Calculated properties

DFT-r2SCAN predicts that a (11-20) film of PdAuSnSb (about 8 Å thick, with In for the outermost Sn) has a work function of 4.5 eV.
r2SCAN+rVV10+SOC gives the (10-10) face of trigonal TiMo2 (P-3m1) (7.6 Å film) a work function of 4.1 eV.
HSEsol predicts that the (10-10) surface of In2GaP2As (P-3m1) (9.9 Å film) has a work function of 4.2 eV.
DFT-r2SCAN predicts that the (11-20) face of hexagonal Y3PtAl3Ge2 (P-62m) (top layer Al, then 2 Y) has a work function of 2.8 eV.